Computed values

r2SCAN+rVV10 predicts that trigonal Ag2 Np1 Se3 in #157 has an electron mass (in the ab plane) of 31 m_e.
r2SCAN+U gives tetragonal F6 Fe1 Li1 in #102 an electron mass (in the ab plane) of 3.8 m_e.
r2SCAN+rVV10 predicts that tetragonal Ba1 Bi1 H1 K2 in #123 has an electron mass (in the ab plane) of 0.45 m_e and an electron mass (along c) of 0.40 m_e.
DFT (r2SCAN) gives orthorhombic lead copper vanadate hydroxide (PbCuVO4(OH)) in #62 an electron mass (along b) of 5.3 m_e, an electron mass (along c) of 16 m_e and an electron mass (along a) of 46 m_e.